First-principles data

Formula	Space group	Theory	Result
Li3FeP8O24	C2	r2SCAN+U	nearest-neighbour P–O distance 1.47 Å; nearest-neighbour Li–O distance 1.93 Å; nearest-neighbour Fe–O distance 1.98 Å
C₁₁H₁₀O₂	P2₁	r2SCAN+rVV10	nearest-neighbour H–O distance 0.99 Å; nearest-neighbour C–H distance 1.08 Å; nearest-neighbour C–O distance 1.36 Å; closest C–C contact distance 1.37 Å
GaCuRhMn	F4̄3m	r2SCAN	nearest-neighbour Mn–Cu distance 2.59 Å; nearest-neighbour Mn–Rh distance 2.59 Å; nearest-neighbour Rh–Ga distance 2.59 Å
In₄La₃	Cmcm	r2SCAN	closest In–In contact distance 2.91 Å; nearest-neighbour La–In distance 3.27 Å
Rb2MgI2Cl2	I4/mmm	r2SCAN+rVV10	nearest-neighbour Mg–Cl distance 2.55 Å; nearest-neighbour Mg–I distance 2.92 Å; nearest-neighbour Rb–Cl distance 3.44 Å
PbAu₅K₃	Imma	r2SCAN	nearest-neighbour Au–Pb distance 2.72 Å; closest Au–Au contact distance 2.76 Å; nearest-neighbour K–Au distance 3.36 Å
NiGeSe₃	C2/m	r2SCAN+rVV10	nearest-neighbour Ni–Se distance 2.32 Å; nearest-neighbour Ge–Se distance 2.35 Å
LiMgHgBi	F-43m	r2SCAN	nearest-neighbour Li–Bi distance 3.10 Å; nearest-neighbour Li–Hg distance 3.10 Å; nearest-neighbour Mg–Hg distance 3.10 Å
Sn₇Pd₁₂Y₂	P3̄	r2SCAN	nearest-neighbour Pd–Sn distance 2.64 Å; nearest-neighbour Y–Sn distance 3.26 Å
IrPrP	I4₁md	r2SCAN	nearest-neighbour Ir–P distance 2.37 Å; nearest-neighbour Pr–Ir distance 3.08 Å
GaInNiF₆	P312	r2SCAN+U	nearest-neighbour Ga–F distance 1.90 Å; nearest-neighbour Ni–F distance 2.01 Å; nearest-neighbour In–F distance 2.75 Å
Zn₂AgBa₂	C2/m	r2SCAN	closest Zn–Zn contact distance 2.58 Å; nearest-neighbour Ag–Zn distance 2.76 Å; nearest-neighbour Ba–Zn distance 3.38 Å
NpTh₂N₅	C2/c	r2SCAN	nearest-neighbour Np–N distance 1.95 Å; nearest-neighbour Th–N distance 2.30 Å
rhodium trifluoride	Cmc2₁	r2SCAN	nearest-neighbour Rh–F distance 1.95 Å
NpSeBr	Pmmn	r2SCAN+rVV10	nearest-neighbour Np–Br distance 2.91 Å; nearest-neighbour Np–Se distance 2.92 Å
GaIrCa	Imma	r2SCAN	nearest-neighbour Ir–Ga distance 2.64 Å; nearest-neighbour Ca–Ir distance 2.96 Å
Cs2NaAlP2	Ibam	r2SCAN+rVV10	nearest-neighbour Al–P distance 2.44 Å; nearest-neighbour Na–P distance 2.89 Å; nearest-neighbour Cs–P distance 3.50 Å
La2Ge2Te	R-3m	r2SCAN+rVV10	closest Ge–Ge contact distance 2.56 Å; nearest-neighbour La–Ge distance 3.19 Å; nearest-neighbour La–Te distance 3.30 Å
MgYCa₂S₄	P2/m	r2SCAN	nearest-neighbour Mg–S distance 2.68 Å; nearest-neighbour Y–S distance 2.75 Å; nearest-neighbour Ca–S distance 2.78 Å
sodium iron arsenide	P4/nmm	r2SCAN	nearest-neighbour Fe–As distance 2.47 Å; nearest-neighbour Na–As distance 3.03 Å
La₂P₃N₇	C2/c	r2SCAN	nearest-neighbour P–N distance 1.58 Å; nearest-neighbour La–N distance 2.46 Å
KZn₂BO₃Br₂	R32	r2SCAN	nearest-neighbour B–O distance 1.37 Å; nearest-neighbour Zn–O distance 1.95 Å; nearest-neighbour Zn–Br distance 2.40 Å; nearest-neighbour K–Br distance 3.29 Å
Ga₂Cu₃CaSb₂O₁₂	Pn3̄	r2SCAN	nearest-neighbour Cu–O distance 1.97 Å; nearest-neighbour Ga–O distance 1.98 Å; nearest-neighbour Sb–O distance 1.99 Å; nearest-neighbour Ca–O distance 2.63 Å
La2MgSb2	P4/mbm	r2SCAN+rVV10	nearest-neighbour La–Sb distance 3.14 Å; nearest-neighbour Mg–Sb distance 3.14 Å